{"formula": "MgZr2O5", "sg": "Cmcm, orthorhombic", "case": "CB electrons", "xc": "r2SCAN + spin-orbit coupling", "peak thermoelectric power factor per relaxation time at room temperature [×10¹⁰ W/(m K² s)]": 7.5, "peak thermoelectric power factor per relaxation time at 600 K [×10¹⁰ W/(m K² s)]": 18, "peak thermoelectric power factor per relaxation time at 900 K [×10¹⁰ W/(m K² s)]": 25}
{"formula": "Ba2BN2F", "sg": "Pnma, orthorhombic", "case": "CB electrons", "xc": "HSE06 + spin-orbit coupling", "peak τ-scaled power factor σS²/τ at room temperature under the constraint abs(S) ≥ 100 μV K⁻¹ [×10¹⁰ W/(m K² s)]": 14}